Task: estimate the r2SCAN+U and HSE06 result for PdMnTeO6 [No. 163].
Answer: ion-clamped dielectric constant 5.51, ionic contribution to the dielectric constant 6.27, optical index n 2.35, optical birefringence 0.420, electronic zero-frequency reflectivity R(0) 0.162 and optical polarizability 15.0 Å³ per formula unit

Task: estimate the r²SCAN result for the sodium protactinium oxide Na3PaO4 [No. 65].
Answer: m*_DOS (electrons) 11 m₀, CB effective density of states at 300 K 9.8e+20 per cm³, E_CB2 − E_CB1 0.40 eV, hole effective mass m_p* 2.8 m₀, hole density-of-states effective mass 3.1 m₀ and effective density of states for holes at T = 300 K 1.4e+20 per cm³

Task: estimate the HSE06 + SOC result for electron carriers in zirconium telluride ZrTe5 [No. 63].
Answer: Seebeck coefficient (1e+18 cm⁻³ doping, 600 K) -94 μV/K, Seebeck coefficient (1e+19 cm⁻³ doping, 600 K) -174 μV/K, Seebeck coefficient (1e+20 cm⁻³ doping, 600 K) -203 μV/K and Seebeck coefficient (1e+21 cm⁻³ doping, 600 K) -81 μV/K

Q: What does SevenNet-l3i5 (machine-learned potential) give for the rubidium fluoride RbF2 [No. 139] (+1% uniaxial deformation along [100])?
A: The wavenumber of the lowest-lying optical phonon at the Brillouin zone centre (negative if imaginary) is 114.1 cm^-1.

Q: What does r²SCAN give for gallium at the boron position (site 1 of 3) in niobium boride Nb2B3 [No. 15] (1 of 30 replaced)?
A: The a is 3.327 Å, the unit-cell parameter b is 19.65 Å, the c is 3.149 Å, the mean dopant-site bond length (CN = 3) is 2.022 Å and the volume change per atom is 2.068 %.

Task: estimate the r2SCAN+rVV10 with HSE06 band edges result for Li on Sr's site in rock-salt SrTe [Fm-3m] (remark: further charges may be stable).
Answer: unpaired-spin count for q = 0 1 and unpaired-spin count for q = -1 0.00

Task: estimate the HSE result for ZnNiAs2O7 [P21/c].
Answer: theoretical band gap 4.16 eV

Q: What does r2SCAN+rVV10 give for the thallium manganese protactinium sulfide Tl2MnPa2S6 [No. 12]?
A: The m_h* (∥ b) is 5.1 m₀ and the hole effective mass at 7° from the a axis is 5.9 m₀.